DFT results

Calculations on Y6Ge3TeSe2 (C2/m) with r2SCAN+rVV10 yield a bare intraband plasma frequency ħω_p of 1.94 eV, a lowest of the three principal unscreened plasma energies of 1.77 eV, a lowest bulk plasmon energy of 15.53 eV, a solar absorptance of an opaque sample of 61 %, a visible light transmittance of a 10 nm film of 42 % and a hyperbolic window width of 0.00 eV.